According to PET-MAD-S 1.6 (machine-learned potential), Al3InAs4 in P-43m has a unit cell volume of 193.5 Å³, a number of atoms in the cell of 8 and a volume per atom of 24.19 Å³.

At the DFT-r2SCAN level, tetragonal GaVZr in I4/mmm shows a unit cell volume of 206.0 Å³ and a number of formula units Z of 4.

According to rev-vdW-DF2, orthorhombic Al$_3$B$_3$N$_5$Sb in Amm2 has a unit cell volume of 302.1 Å³ and a number of atoms in the cell of 24.

At the r2SCAN+D3(BJ) level, δ-GaSe in P63mc shows a unit cell volume of 391.6 Å³ and a number of formula units Z of 8.

At the DFT-PBEsol level, Sc3Cu3SeS5 in P31m shows a unit cell volume of 216.1 Å³ and a number of formula units Z of 1.

According to DFT-HSE06, Be5STe4 in R3m has a unit cell volume (hexagonal axes, 30 atoms) of 620.4 Å³ and a volume per atom of 20.68 Å³.

At the DFT-PBEsol level, tetragonal HfO$_2$ shows a unit cell volume of 65.37 Å³ and a number of atoms in the cell of 6.

According to r2SCAN+rVV10, orthorhombic P$_2$SiTl$_2$ in Ibam has a unit cell volume of 499.2 Å³ and a number of formula units Z of 4.